Simulation summary

formula; symmetry; case; method; remark; result
iron cobalt germanide Fe₃Co₄Ge₂; P3̄m1; -; PBEsol+DMFT; -; "largest long-lived d-shell local moment in the paramagnetic state 2.508 Bohr magnetons; max. d-shell μ_inst 2.713 Bohr magnetons"
Ba3LaFe2O9; P-3m1; neutral Ba vacancy (12-fold site), 30-atom cell; PBEsol+DMFT; -; "largest long-lived d-shell local moment in the paramagnetic state 3.024 Bohr magnetons; max. d-shell μ_inst 3.271 Bohr magnetons"
intermetallic Co₄Ni₃; Cm; -; PBEsol+DMFT; -; "largest long-lived d-shell local moment in the paramagnetic state 0.989 Bohr magnetons; max. d-shell μ_inst 1.661 Bohr magnetons; quasiparticle mass renormalization 2.380"
D022 NbPd₃; -; -; PBEsol+DMFT; -; "largest long-lived d-shell local moment in the paramagnetic state 0.197 Bohr magnetons; max. d-shell μ_inst 1.772 Bohr magnetons; quasiparticle mass renormalization 1.154"
Cu₃V₂O₈ (copper(II) orthovanadate); -; (001) slab, about 12 Å thick; PBEsol+DMFT; -; "largest long-lived d-shell local moment in the paramagnetic state 0.932 Bohr magnetons; max. d-shell μ_inst 0.993 Bohr magnetons"
kesterite-type CZTS; -; Ni_Zn defect, 1 in 4; PBEsol+DMFT; -; "largest long-lived d-shell local moment in the paramagnetic state 0.685 Bohr magnetons; max. d-shell μ_inst 1.040 Bohr magnetons"
Mg₂V₂O₇ (magnesium pyrovanadate); C2/m; P_O defect (4-fold site), 1 in 21; PBEsol+DMFT; -; "largest long-lived d-shell local moment in the paramagnetic state 0.106 Bohr magnetons; max. d-shell μ_inst 1.520 Bohr magnetons"
intermetallic CrRu₂Pb; R3̄m; -; PBEsol+DMFT; -; "largest long-lived d-shell local moment in the paramagnetic state 2.863 Bohr magnetons; max. d-shell μ_inst 3.217 Bohr magnetons"
VW₂CN₂; P6̄m2; Zr_W defect, 1 in 8; PBEsol+DMFT; -; "largest long-lived d-shell local moment in the paramagnetic state 0.083 Bohr magnetons; max. d-shell μ_inst 1.699 Bohr magnetons"
Ca2TiSiSe2O12; C2; -; PBEsol+DMFT; -; "largest long-lived d-shell local moment in the paramagnetic state 0.000 Bohr magnetons; max. d-shell μ_inst 1.151 Bohr magnetons"
HfNbCSi; P-3m1; -; PBEsol+DMFT; -; "largest long-lived d-shell local moment in the paramagnetic state 0.070 Bohr magnetons; max. d-shell μ_inst 1.694 Bohr magnetons; quasiparticle mass renormalization 1.034"
intermetallic TiVWMn; F4̄3m; -; PBEsol+DMFT; -; "largest long-lived d-shell local moment in the paramagnetic state 0.389 Bohr magnetons; max. d-shell μ_inst 1.963 Bohr magnetons; quasiparticle mass renormalization 1.313"
calcium niobium oxide Ca₂NbO₄; I4/mmm; -; PBEsol+DMFT; -; "largest long-lived d-shell local moment in the paramagnetic state 0.340 Bohr magnetons; max. d-shell μ_inst 1.490 Bohr magnetons; quasiparticle mass renormalization 1.350"
L12 titanium trialuminide; Pm3̄m; Pb_Ti defect, 25% Pb; PBEsol+DMFT; -; "largest long-lived d-shell local moment in the paramagnetic state 0.157 Bohr magnetons; max. d-shell μ_inst 1.662 Bohr magnetons"
MnSb₂Te₄ (manganese antimony telluride); P1̄; In_Mn defect (site 2 of 2), 1 in 4; PBEsol+DMFT; not the ground state; "largest long-lived d-shell local moment in the paramagnetic state 4.692 Bohr magnetons; max. d-shell μ_inst 4.727 Bohr magnetons"
intermetallic Co₂PtNi₃; R3̄m; -; PBEsol+DMFT; -; "largest long-lived d-shell local moment in the paramagnetic state 1.377 Bohr magnetons; max. d-shell μ_inst 1.807 Bohr magnetons; quasiparticle mass renormalization 2.621"
manganese aluminum boride MAB phase; -; -; PBEsol+DMFT; -; "largest long-lived d-shell local moment in the paramagnetic state 0.495 Bohr magnetons; max. d-shell μ_inst 1.875 Bohr magnetons; quasiparticle mass renormalization 1.661"
intermetallic FeGaAl; I4mm; -; PBEsol+DMFT; -; "largest long-lived d-shell local moment in the paramagnetic state 0.209 Bohr magnetons; max. d-shell μ_inst 1.667 Bohr magnetons; quasiparticle mass renormalization 1.492"
FeC₆Ge₂N₆; P3̄; -; PBEsol+DMFT; -; "largest long-lived d-shell local moment in the paramagnetic state 0.000 Bohr magnetons; max. d-shell μ_inst 1.434 Bohr magnetons"
CrAs₂ (chromium diarsenide); P6̄m2; -; PBEsol+DMFT; -; "largest long-lived d-shell local moment in the paramagnetic state 0.133 Bohr magnetons; max. d-shell μ_inst 1.999 Bohr magnetons"
intermetallic ZrCo₂Al; Fm3̄m; Ge_Al defect, 1 in 8; PBEsol+DMFT; -; "largest long-lived d-shell local moment in the paramagnetic state 0.438 Bohr magnetons; max. d-shell μ_inst 1.445 Bohr magnetons"
copper manganese zirconium selenide Cu₂MnZrSe₄; Fmm2; -; PBEsol+DMFT; -; "largest long-lived d-shell local moment in the paramagnetic state 4.749 Bohr magnetons; max. d-shell μ_inst 4.777 Bohr magnetons"
antiperovskite Co₃MgC; -; -; PBEsol+DMFT; -; "largest long-lived d-shell local moment in the paramagnetic state 0.353 Bohr magnetons; max. d-shell μ_inst 1.423 Bohr magnetons; quasiparticle mass renormalization 1.918"
scandium nickel oxide ScNiO₃; R3̄c; -; PBEsol+DMFT; -; "largest long-lived d-shell local moment in the paramagnetic state 0.636 Bohr magnetons; max. d-shell μ_inst 1.366 Bohr magnetons; quasiparticle mass renormalization 2.712"
Mo₂SSe₃; C2/m; on the lattice of Zr2SSe3; PBEsol+DMFT; -; "largest long-lived d-shell local moment in the paramagnetic state 1.902 Bohr magnetons; max. d-shell μ_inst 2.481 Bohr magnetons"
Heusler Ni₂CuSb; -; -; PBEsol+DMFT; -; "largest long-lived d-shell local moment in the paramagnetic state 0.037 Bohr magnetons; max. d-shell μ_inst 0.920 Bohr magnetons; quasiparticle mass renormalization 1.236"
VNi3Se4; P-43m; -; PBEsol+DMFT; -; "largest long-lived d-shell local moment in the paramagnetic state 0.237 Bohr magnetons; max. d-shell μ_inst 1.835 Bohr magnetons; quasiparticle mass renormalization 1.568"
Mo2TiVSe8; Pmm2; -; PBEsol+DMFT; -; "largest long-lived d-shell local moment in the paramagnetic state 0.413 Bohr magnetons; max. d-shell μ_inst 1.855 Bohr magnetons; quasiparticle mass renormalization 1.246"
Ga₂FeAsS₃; Cm; -; PBEsol+DMFT; not the ground state; "largest long-lived d-shell local moment in the paramagnetic state 3.213 Bohr magnetons; max. d-shell μ_inst 3.328 Bohr magnetons"
calcium chromium niobium oxide Ca₂CrNbO₆; P2₁/c; -; PBEsol+DMFT; not the ground state; "largest long-lived d-shell local moment in the paramagnetic state 2.897 Bohr magnetons; max. d-shell μ_inst 3.047 Bohr magnetons"
Cr₂NiCN; Cmc2₁; -; PBEsol+DMFT; -; "largest long-lived d-shell local moment in the paramagnetic state 0.384 Bohr magnetons; max. d-shell μ_inst 1.995 Bohr magnetons; quasiparticle mass renormalization 1.447"
Ti4CoAu8Al3; P4/mmm; at 8 GPa; PBEsol+DMFT; -; "largest long-lived d-shell local moment in the paramagnetic state 1.670 Bohr magnetons; max. d-shell μ_inst 1.883 Bohr magnetons"